| formula | space group | functional | average nearest-neighbor distance at the 8-coordinate Ti site [angstrom] |
|---|---|---|---|
| Ta<sub>2</sub>TiYO<sub>8</sub> | No. 3 | r²SCAN | 2.383 |